According to r²SCAN+U, MnOsSb2O6 (P2_1/c) has an abs(m_spin) on Mn (SOC) of 4.22 Bohr magnetons, an abs(m_spin) on Os (SOC) of 0.87 Bohr magnetons and a total ms (with SOC) of 3.08 μB per formula unit. According to r²SCAN+rVV10, K3CeU3S8 (R-3m) has an abs(m_spin) on Ce (SOC) of 0.98 Bohr magnetons, an abs(m_spin) on U (SOC) of 2.22 Bohr magnetons and a total ms (with SOC) of 8.65 μB per formula unit. According to r²SCAN, TiTaMnCo (P4mm) has an abs(m_spin) on Co (SOC) of 1.36 Bohr magnetons and a total ms (with SOC) of 0.99 μB per formula unit. According to r²SCAN, Fe4PdPt (F-43m) has an abs(m_spin) on Fe (SOC) of 2.90 Bohr magnetons, an abs(m_spin) on Pd (SOC) of 0.32 Bohr magnetons, an abs(m_spin) on Pt (SOC) of 0.38 Bohr magnetons and a total ms (with SOC) of 11.94 μB per formula unit.